Computed values

Rb$_{3}$LiZn$_{2}$F$_{8}$ (P$\bar{3}$m1)
functional: DFT-r2SCAN
electron effective mass m*: 0.61 m_e

SbOF$_{3}$ (Imma)
functional: r2SCAN+rVV10
electron effective mass m*: 0.56 m_e

Ba2Ca(BO3)2 (R-3m)
functional: DFT-r2SCAN
electron effective mass m*: 0.56 m_e

Tl$_{2}$Sr$_{3}$O$_{6}$ (Pbam)
functional: DFT-r2SCAN
electron effective mass m*: 0.37 m_e

TlAg$_{2}$ScF$_{6}$ (R$\bar{3}$)
functional: DFT-r2SCAN
electron effective mass m*: 0.92 m_e

orthorhombic BaCu$_{2}$Se$_{2}$, +2.4% (001) biaxial strain
functional: DFT-PBEsol
electron effective mass m*: 0.12 m_e

Ra$_{2}$PtThO$_{6}$ (Fm$\bar{3}$m)
functional: DFT-r2SCAN
electron effective mass m*: 0.75 m_e

BaHgNpBr$_{6}$ (P312)
functional: r2SCAN+rVV10
electron effective mass m*: 16.00 m_e

C24H28N2O4 (C2/c), at 2 GPa
functional: r2SCAN+D3(BJ)
electron effective mass m*: 1.42 m_e

Ga3N2P (Cmc21)
functional: DFT-r2SCAN
electron effective mass m*: 0.16 m_e

MgZn$_{3}$Se$_{4}$ (Cc)
functional: DFT-PBEsol
electron effective mass m*: 0.12 m_e

lithium orthomolybdate (R$\bar{3}$)
functional: DFT-r2SCAN
electron effective mass m*: 38.00 m_e

Mg$_{4}$SSe$_{2}$Te (Pmm2), under 2 GPa
functional: DFT-r2SCAN
electron effective mass m*: 0.27 m_e

Ag2FeCrO4 (P-3m1)
functional: r2SCAN+U
electron effective mass m*: 0.88 m_e

CoPaI$_{6}$ (P$\bar{3}$1m)
functional: r2SCAN+U+rVV10
electron effective mass m*: 14.00 m_e

HfSn$_{3}$O$_{8}$ (P2), under 12 GPa
functional: mBJ
electron effective mass m*: 0.39 m_e

CsLiTl2Br8 (R32)
functional: r2SCAN+rVV10
electron effective mass m*: 0.61 m_e

CdMg$_{4}$S$_{2}$Se$_{3}$ (I$\bar{4}$m2)
functional: DFT-PBEsol
electron effective mass m*: 0.19 m_e

Cu$_{2}$HgSiTe$_{2}$Se$_{2}$ (C2)
functional: r2SCAN+rVV10
electron effective mass m*: 0.08 m_e

LiTl$_{3}$Pu$_{2}$S$_{6}$ (C2/m)
functional: r2SCAN+rVV10
electron effective mass m*: 11.00 m_e

Tl2CuAsCl6 (Fm-3m)
functional: DFT-r2SCAN
electron effective mass m*: 0.38 m_e

C$_{4}$H$_{8}$N$_{2}$O$_{3}$ (P2$_{1}$/c)
functional: r2SCAN+rVV10
electron effective mass m*: 2.40 m_e

CdBeTe$_{2}$ (Cm)
functional: r2SCAN+rVV10
electron effective mass m*: 0.32 m_e

In$_{5}$Al$_{3}$P$_{8}$ (Cm)
functional: vdW-DF-cx
remark: doubtful
electron effective mass m*: 0.12 m_e